We ran LDA on Tl2TaCl6 (P-3m1) and found that its conventional cell volume (9 atoms) is 214.1 Å³. When Sr2GaMnO5F (Pmmm, #47) is calculated with PET-OMat-S (machine-learned potential) (remark: not the ground state), the conventional cell volume (10 atoms) is 120.6 Å³. When Pb2IrO3 (Immm) is calculated with HSE06, the conventional cell volume (Z = 2) is 189.1 Å³. We ran HSE12 on NbCuCo (P63/mmc, #194) and found that its conventional cell volume is 78.18 Å³, its number of formula units Z is 2 and its volume per atom is 13.03 Å³. We ran PBE on Lu4Al3GaO12 (R3, #146) and found that its conventional cell volume (hexagonal axes) is 678.7 Å³ and its number of atoms in the cell is 60. We ran r2SCAN on BaAg6As2 (P4/mmm, #123) and found that its conventional cell volume (9 atoms) is 189.1 Å³ and its volume per atom is 21.01 Å³. When Eu2DyNbO6 (I4/m, #87) is calculated with r2SCAN, the conventional cell volume (Z = 2) is 279.2 Å³. When Pb2SnZnSe4 (Pm, #6) is calculated with optB88-vdW, the conventional cell volume (Z = 1) is 248.9 Å³ and the volume per atom is 31.12 Å³. When HfSn3S6Se2 (C2/m, #12) is calculated with r2SCAN, the conventional cell volume (Z = 2) is 587.7 Å³. When La3Sm9Sc7Ga9Al3SbO48 (R3, #146) is calculated with r2SCAN, the conventional cell volume (hexagonal axes) is 3067 Å³ and the number of formula units Z is 3. When PbSbO3 (Pm-3m, #221) is calculated with LDA, the conventional cell volume is 72.67 Å³ and the number of formula units Z is 1. When Nb8AsP7 (Cmm2, #35) is calculated with MS0, the conventional cell volume is 512.1 Å³, the number of formula units Z is 2 and the volume per atom is 16.00 Å³. When PtPTe (Pbcn, #60) is calculated with r2SCAN+rVV10, the conventional cell volume (24 atoms) is 546.5 Å³ and the volume per atom is 22.77 Å³. When TiIrCdAl (F-43m, #216) is calculated with SCAN, the conventional cell volume is 246.7 Å³ and the number of formula units Z is 4. We ran PBEsol on NiPdCu4Zn6 (I4/mmm, #139) and found that its conventional cell volume (Z = 2) is 298.8 Å³. When ordered InP0.625As0.375 (Pm, #6) is calculated with LDA, the conventional cell volume is 413.9 Å³ and the number of atoms in the cell is 16. When Hf4Fe7Co (P-62m, #189) is calculated with r2SCAN, the conventional cell volume (36 atoms) is 521.3 Å³. We ran r2SCAN on MgCd2Zn3Te6 (Cm, #8) and found that its conventional cell volume (24 atoms) is 758.2 Å³. We ran PBEsol on Mo2Co5NiAl4 (I4/mmm, #139) and found that its conventional cell volume (24 atoms) is 281.1 Å³. We ran r2SCAN on ordered Cd0.8Hg0.2S (R3m, #160) and found that its conventional cell volume (hexagonal axes) is 765.4 Å³ and its number of atoms in the cell is 30. When Sr2BiS4 (Pbam, #55) is calculated with r2SCAN+rVV10, the conventional cell volume (Z = 2) is 368.2 Å³. We ran r2SCAN+rVV10 on Ca3O2(OH)2 (P63mc) and found that its conventional cell volume (Z = 2) is 214.9 Å³. When CaMgW2S8 (I-4, #82) is calculated with PET-OMAD-S (machine-learned potential), the conventional cell volume is 529.4 Å³ and the number of atoms in the cell is 24. We ran vdW-DF-cx on CsMnBr3 (P63/mmc, #194) and found that its conventional cell volume is 312.7 Å³ and its number of formula units Z is 2. We ran PBEsol on Y3RuAu2 (P4/mmm, #123) and found that its conventional cell volume is 127.1 Å³, its number of atoms in the cell is 6 and its volume per atom is 21.18 Å³. When Ag2CdSiS2Se2 (Fmm2, #42) is calculated with r2SCAN+rVV10, the conventional cell volume is 753.7 Å³, the number of formula units Z is 4 and the volume per atom is 23.55 Å³. We ran r2SCAN on SrCaAuN (Cmcm, #63) and found that its conventional cell volume (16 atoms) is 346.7 Å³. We ran r2SCAN on Sc2Co5ZnSi2 (P4/mbm) and found that its conventional cell volume (Z = 2) is 262.8 Å³ and its volume per atom is 13.14 Å³. We ran SevenNet-l3i5 (machine-learned potential) on TiTaAl2 (Pmmm) and found that its conventional cell volume (Z = 1) is 66.09 Å³ and its volume per atom is 16.52 Å³. We ran PBE+D3(BJ) on Mg4CdSe5 (R3m, #160) and found that its conventional cell volume (hexagonal axes) is 811.4 Å³ and its number of formula units Z is 3. We ran HSE06 on BGe2P (I-42d, #122) and found that its conventional cell volume is 267.7 Å³ and its number of formula units Z is 4. We ran MS2 on Cd3SeTe2 (P3m1, #156) and found that its conventional cell volume (6 atoms) is 193.6 Å³.